Computed values

Calculations on CrNb₃C₂N₂ (space group P3m1, #156) with r2SCAN+rVV10 yield a unit-cell volume (8 atoms) of 83.14 Å³. Calculations on ZrTi₃Co₄Ge₄ (space group Cm, #8) with r2SCAN+rVV10 yield a unit-cell volume of 340.4 Å³, a number of formula units Z of 2 and a volume per atom of 14.18 Å³. With rigid-ion Morse (force field), we obtain for SnGeSi4O12 (space group C2) a unit-cell volume of 513.8 Å³, a number of atoms in the cell of 36 and a volume per atom of 14.27 Å³. Calculations on Li₅Te₄F (space group I4̄, #82) with r2SCAN+rVV10 yield a unit-cell volume (Z = 2) of 427.6 Å³. With PET-OMAD-S (machine-learned potential), we obtain for Ba₃SrPd₂Au (space group R3m, #160) a unit-cell volume (hexagonal axes) of 668.0 Å³, a number of formula units Z of 3 and a volume per atom of 31.81 Å³. With MACE-MPA-0 (machine-learned potential), we obtain for Fe3Ir4Cu (space group P4/mmm) (remark: not the ground state) a unit-cell volume of 107.6 Å³, a number of formula units Z of 1 and a volume per atom of 13.44 Å³. Calculations on ordered Sr₀.₅Ca₀.₅Si₂ (space group P3̄m1, #164) with r2SCAN yield a unit-cell volume (6 atoms) of 134.8 Å³ and a volume per atom of 22.46 Å³. With PET-OMAD-S (machine-learned potential), we obtain for La₂CuAuIn₆ (space group Amm2, #38) a unit-cell volume (Z = 2) of 482.6 Å³ and a volume per atom of 24.13 Å³. With r2SCAN, we obtain for CdAlSbSe (space group R3m) a unit-cell volume (hexagonal axes) of 348.1 Å³ and a number of formula units Z of 3. With r2SCAN, we obtain for Ge₃S₂Se (space group P4/mmm, #123) a unit-cell volume of 246.3 Å³ and a number of atoms in the cell of 12. Calculations on LuIrAl (space group P-62m) with vdW-DF-C09 yield a unit-cell volume of 162.3 Å³ and a number of atoms in the cell of 9. With PET-OMat-S (machine-learned potential), we obtain for Fe₃Pd₄Si (space group I4/mmm, #139) (remark: not the ground state) a unit-cell volume (16 atoms) of 220.9 Å³. Calculations on NiRh₃Si₄ (space group R3, #146) with r2SCAN yield a unit-cell volume (hexagonal axes, 24 atoms) of 299.3 Å³ and a volume per atom of 12.47 Å³. With r2SCAN, we obtain for Mg₂Ta₂V₂O₉ (space group P3̄c1, #165) a unit-cell volume (Z = 2) of 325.8 Å³. Calculations on AgCu2Sb (space group F-43m) with PBEsol yield a unit-cell volume of 259.0 Å³, a number of formula units Z of 4 and a volume per atom of 16.19 Å³. With r2SCAN, we obtain for MgGa₂SnAs₄ (space group I4̄, #82) a unit-cell volume (Z = 2) of 400.8 Å³. Calculations on RaMgCrF₇ (space group P2₁/c, #14) with r2SCAN+U yield a unit-cell volume of 536.4 Å³ and a number of formula units Z of 4. With HSE06, we obtain for YScAlN₃ (space group Cm, #8) a unit-cell volume of 279.9 Å³ and a number of atoms in the cell of 24. Calculations on PtPdGeSi (space group Pm, #6) with SevenNet-l3i5 (machine-learned potential) yield a unit-cell volume of 128.7 Å³, a number of atoms in the cell of 8 and a volume per atom of 16.08 Å³. Calculations on diplatinum silicide (Pt₂Si) (space group P6₃/mmc, #194) with r2SCAN yield a unit-cell volume of 89.93 Å³ and a number of formula units Z of 2. Calculations on rubidium hydrogen selenide (RbHSe) (space group P6₃mc, #186) with r2SCAN yield a unit-cell volume of 187.4 Å³ and a number of atoms in the cell of 6. With optB88-vdW, we obtain for ordered Ta₁.₅Nb₀.₅Mo (space group P4/mmm, #123) a unit-cell volume of 103.5 Å³ and a number of atoms in the cell of 6. Calculations on Y₂MgCo₂ (space group C2/c, #15) with r2SCAN yield a unit-cell volume (Z = 4) of 412.6 Å³. Calculations on MnP-type platinum silicide with r2SCAN yield a unit-cell volume of 120.6 Å³ and a number of atoms in the cell of 8. With r2SCAN+rVV10, we obtain for ZrTi₂Si₂Ge (space group Cmmm, #65) a unit-cell volume of 193.3 Å³ and a number of formula units Z of 2. With r2SCAN, we obtain for La₅Y₇ (space group C2/m, #12) a unit-cell volume of 848.6 Å³, a number of atoms in the cell of 24 and a volume per atom of 35.36 Å³. Calculations on ZnRhF6 (space group R-3) with SevenNet-0 (machine-learned potential) yield a unit-cell volume (hexagonal axes) of 320.9 Å³ and a number of atoms in the cell of 24. Calculations on Ca₄In₇RhO₁₆ (space group Pm, #6) with r2SCAN yield a unit-cell volume of 345.8 Å³ and a number of formula units Z of 1. Calculations on LiHf5 (space group P-62m) with PBEsol yield a unit-cell volume (Z = 1) of 124.1 Å³. Calculations on C10H15N3S8 (space group P1) with vdW-DF2 yield a unit-cell volume of 490.0 Å³ and a number of atoms in the cell of 36. With PET-MAD-S 1.6 (machine-learned potential), we obtain for Sc₃YGaN₅ (space group Imm2, #44) a unit-cell volume (Z = 2) of 233.4 Å³. Calculations on Na₂CuSnBr₆ (space group R3, #146) with r2SCAN+rVV10 yield a unit-cell volume (hexagonal axes, Z = 3) of 826.8 Å³.